[PBEsol] rhombohedral BaPd2Ga (space group R-3m, no. 166): volume of the conventional unit cell (hexagonal axes, Z = 3) = 273.7 Å³
[r2SCAN+rVV10] VOF2 (space group P4mm): volume of the conventional unit cell (4 atoms) = 54.56 Å³
[N12] B4PAsSb2 (space group R3m): unit cell volume (hexagonal axes, 24 atoms) = 359.4 Å³
[r2SCAN+rVV10] triclinic MoAs23Te24Se23Br (space group P1, no. 1): cell volume (Z = 1) = 2086 Å³, volume per atom = 28.97 Å³
[HSE06] palmierite-type strontium orthovanadate: conventional cell volume (hexagonal axes, 39 atoms) = 553.1 Å³
[PBEsol] tetragonal CsZnPS4 (space group I-4, no. 82): volume of the unit cell (Z = 2) = 407.2 Å³
[PBEsol] trigonal SnSi11 (space group P3m1, no. 156): cell volume = 253.0 Å³, number of atoms in the cell = 12
[r2SCAN] trigonal K3CaIrH6 (space group P312, no. 149): cell volume V (Z = 1) = 312.8 Å³
[r2SCAN+rVV10] 2H-cadmium iodide (space group P-3m1, no. 164): unit cell volume = 107.7 Å³, number of atoms in the cell = 3, volume per atom = 35.89 Å³
[r2SCAN] orthorhombic Ca3MnP3 (space group Imm2, no. 44): unit cell volume = 324.2 Å³, number of atoms in the cell = 14, volume per atom = 23.16 Å³
[r2SCAN] tetragonal CaZnSi2As4 (space group I-4, no. 82): cell volume (Z = 2) = 383.7 Å³
[r2SCAN] monoclinic NiCu2Au2 (space group C2/m, no. 12): cell volume V (Z = 2) = 137.4 Å³, volume per atom = 13.74 Å³
[PBEsol] monoclinic ScLuTa2O8 (space group P2, no. 3): unit-cell volume (12 atoms) = 143.9 Å³
[PBEsol] Cu2ZnGeTe4 (space group I-4): cell volume V = 426.0 Å³, number of formula units Z = 2
[B3LYP] CsCl-type HfRu: volume of the conventional unit cell (Z = 1) = 34.76 Å³
[LDA] Y4AgAl3 (space group Pmmm): cell volume (Z = 1) = 176.3 Å³, volume per atom = 22.04 Å³